First-principles data

r2SCAN run on alpha-K3NiO2 finished: convex hull distance ΔE_hull = 0.0 meV atom⁻¹, cohesion energy = 3.31 eV atom⁻¹, volumetric mass density = 2.77 g/cm^3
r2SCAN run on AsP2BrO8 in C2/m, No. 12 finished: convex hull distance ΔE_hull = 57 meV atom⁻¹, cohesion energy = 4.39 eV atom⁻¹, volumetric mass density = 3.41 g/cm^3
r2SCAN+rVV10 run on Na3Sr2NbSe6 in C2/m finished: convex hull distance ΔE_hull = 56 meV atom⁻¹, cohesion energy = 4.03 eV atom⁻¹, volumetric mass density = 4.33 g/cm^3
r2SCAN+U run on Fr2PuO2Cl4 in C2/m, No. 12 finished: convex hull distance ΔE_hull = 0.0 meV atom⁻¹, volumetric mass density = 5.09 g/cm^3
r2SCAN+rVV10 run on AmAtF in P4/nmm, No. 129 finished: convex hull distance ΔE_hull = 0.0 meV atom⁻¹, volumetric mass density = 9.53 g/cm^3, formation energy with SOC = -2.506 eV atom⁻¹
r2SCAN run on TmScO2Te in P21/m, No. 11 (remark: 4f levels left out) finished: convex hull distance ΔE_hull = 0.0 meV atom⁻¹, volumetric mass density = 6.82 g/cm^3, formation energy with SOC = -3.189 eV atom⁻¹
r2SCAN run on Bi10O12(SeO4)3 in C2, No. 5 finished: convex hull distance ΔE_hull = 0.0 meV atom⁻¹, cohesion energy = 3.84 eV atom⁻¹, volumetric mass density = 7.86 g/cm^3, formation energy with SOC = -1.053 eV atom⁻¹
r2SCAN run on SrAl2(P2O7)2 in P-1, No. 2 finished: convex hull distance ΔE_hull = 0.0 meV atom⁻¹, cohesion energy = 5.79 eV atom⁻¹, volumetric mass density = 3.39 g/cm^3